{"compound": "NiCo", "space_group": "Pm3̄m", "method": "r²SCAN+SOC", "magnetic moment [μB/formula unit]": 2.62}
{"compound": "RhNi2Pt2", "space_group": "C2/m", "method": "PBEsol+SOC", "remark": "another spin order may be lower", "magnetic moment [μB/formula unit]": 2.02}
{"compound": "ScSr₄O₅", "space_group": "P3̄m1", "method": "r²SCAN", "magnetic moment [μB/formula unit]": 0.00}
{"compound": "MgCdTe2", "space_group": "I-42d", "method": "PBE", "magnetic moment [μB/formula unit]": 0.00}
{"compound": "Sn11TeS24", "space_group": "R-3", "method": "HSE06+D3", "magnetic moment [μB/formula unit]": 0.00}
{"compound": "BiMgLa", "space_group": "I4/mmm", "method": "r²SCAN+rVV10", "magnetic moment [μB/formula unit]": 0.00}
{"compound": "TiNiCl₆", "space_group": "R3", "method": "PBE", "remark": "another spin order may be lower", "magnetic moment [μB/formula unit]": 2.0}
{"compound": "CdAg₂SiTe₃Se", "space_group": "P1", "method": "r²SCAN", "magnetic moment [μB/formula unit]": 0.00}
{"compound": "Ge₂Te", "space_group": "P3̄m1", "method": "r²SCAN+D4", "magnetic moment [μB/formula unit]": 0.00}
{"compound": "CsCl-type CoSi", "method": "rSCAN", "magnetic moment [μB/formula unit]": 0.92}
{"compound": "Na2Mo3Se4", "space_group": "P-1", "method": "r²SCANh", "magnetic moment [μB/formula unit]": 0.00}
{"compound": "GaWFe₂", "space_group": "Fm3̄m", "method": "r²SCAN", "magnetic moment [μB/formula unit]": 0.00}
{"compound": "CaHgC₂O₆", "space_group": "R3̄", "method": "r²SCAN", "magnetic moment [μB/formula unit]": 0.00}
{"compound": "rock-salt VC", "method": "r²SCAN", "magnetic moment [μB/formula unit]": 0.00}
{"compound": "Ni₂Co₃Pd₂", "space_group": "R3m", "method": "r²SCAN+rVV10", "remark": "another spin order may be lower", "magnetic moment [μB/formula unit]": 7.89}
{"compound": "Ru₅Co₂", "space_group": "R3̄m", "method": "r²SCAN", "remark": "the magnetic order is undecided", "magnetic moment [μB/formula unit]": 3.59}
{"compound": "Ga₂Pt₃Si₄", "space_group": "Pmmn", "method": "r²SCAN", "magnetic moment [μB/formula unit]": 0.00}
{"compound": "NiFeSi", "space_group": "Pnma", "method": "PBEsol", "remark": "the magnetic order is undecided", "magnetic moment [μB/formula unit]": 0.00}
{"compound": "Cr₆Ta₃ZrHf₂", "space_group": "Cmmm", "method": "r²SCAN+rVV10", "remark": "another spin order may be lower", "magnetic moment [μB/formula unit]": 8.19}
{"compound": "MnZnK₂F₆", "space_group": "Fm3̄m", "method": "r²SCAN", "magnetic moment [μB/formula unit]": 0.00}
{"compound": "Al₂AsP", "space_group": "P4̄m2", "method": "r²SCAN", "magnetic moment [μB/formula unit]": 0.00}
{"compound": "Os₂B₃", "space_group": "P6₃/mmc", "method": "r²SCAN", "magnetic moment [μB/formula unit]": 0.00}
{"compound": "TcVCl₆", "space_group": "P31m", "method": "r²SCAN+U", "magnetic moment [μB/formula unit]": 0.00}
{"compound": "AmRbO₂F₂", "space_group": "R3̄m", "method": "PBEsol", "remark": "another spin order may be lower", "magnetic moment [μB/formula unit]": 4.00}